Calculations on Al4 Gd3 O12 Y1 in Pm with r²SCAN yield a Curie temperature (Tc) of 4.6 K, a magnetic ordering temperature in the mean-field approximation of 7.2 K, a Curie-Weiss temperature θCW of -5.4 K, an energy width of the spin-wave spectrum of 0.76 meV, a Dsw of 3.6 meV Å² and an exchange stiffness constant Aex of 0.05 pJ/m.
Calculations on Ag1 In1 Ni4 in F-43m with r²SCAN yield a Curie temperature (Tc) of 173 K, a magnetic ordering temperature in the mean-field approximation of 246 K, a Curie-Weiss temperature θCW of 246 K and an energy width of the spin-wave spectrum of 531 meV.
With r²SCAN, we obtain for CaBiCr2O8 in F222 a Curie temperature (Tc) of 141 K, a magnetic ordering temperature in the mean-field approximation of 187 K, a Curie-Weiss temperature θCW of 149 K and an energy width of the spin-wave spectrum of 448 meV.
With r²SCAN, we obtain for Fe1 Nb2 Ta5 in Pbam a Curie temperature (Tc) of 231 K, a magnetic ordering temperature in the mean-field approximation of 445 K, a Curie-Weiss temperature θCW of 445 K and an energy width of the spin-wave spectrum of 209 meV.
With r²SCAN, we obtain for Bi2 Cu1 Ir1 O8 in Cmmm a Curie temperature (Tc) of 109 K, a magnetic ordering temperature in the mean-field approximation of 136 K, a Curie-Weiss temperature θCW of 56 K and an energy width of the spin-wave spectrum of 188 meV.
Calculations on Cr1 O6 Pa1 Ru1 in P-31c with r²SCAN yield a Curie temperature (Tc) of 201 K and an energy width of the spin-wave spectrum of 88 meV.
With r²SCAN+U+rVV10, we obtain for Cl3 I4 Te1 V3 in Cm a Curie temperature (Tc) of 80 K, a magnetic ordering temperature in the mean-field approximation of 324 K, a Curie-Weiss temperature θCW of 316 K, an energy width of the spin-wave spectrum of 170 meV, a Dsw of 73 meV Å² and an exchange stiffness constant Aex of 0.54 pJ/m.
With r²SCAN, we obtain for ZnCr5S8 in I-4m2 a Curie temperature (Tc) of 217 K, a magnetic ordering temperature in the mean-field approximation of 348 K, a Curie-Weiss temperature θCW of 345 K, an energy width of the spin-wave spectrum of 94 meV, a Dsw of 86 meV Å² and an exchange stiffness constant Aex of 2.2 pJ/m.
With r²SCAN, we obtain for Br9 Cs3 Mn2 Rb1 in P-3m1 a Curie temperature (Tc) of 199 K, a magnetic ordering temperature in the mean-field approximation of 438 K, a Curie-Weiss temperature θCW of 438 K and an energy width of the spin-wave spectrum of 83 meV.
Calculations on SrMnAsO6 in P312 with r²SCAN yield a Curie temperature (Tc) of 231 K, a magnetic ordering temperature in the mean-field approximation of 350 K, a Curie-Weiss temperature θCW of 350 K and an energy width of the spin-wave spectrum of 136 meV.
Calculations on Mn1 Ru1 Si2 in Pmma with r²SCAN yield a Curie temperature (Tc) of 170 K, a magnetic ordering temperature in the mean-field approximation of 209 K and a Curie-Weiss temperature θCW of 209 K.
Calculations on Ni1 Rh1 V1 Zn1 in P4mm with r²SCAN yield a Curie temperature (Tc) of 424 K, a magnetic ordering temperature in the mean-field approximation of 603 K, a Curie-Weiss temperature θCW of 603 K and an energy width of the spin-wave spectrum of 248 meV.
Calculations on Co1 K2 O4 Sn1 in I-4 with r²SCAN+U yield a Curie temperature (Tc) of 6.3 K, a magnetic ordering temperature in the mean-field approximation of 8.0 K, a Curie-Weiss temperature θCW of 8.0 K, an energy width of the spin-wave spectrum of 2.6 meV, a Dsw of 7.2 meV Å² and an exchange stiffness constant Aex of 0.07 pJ/m.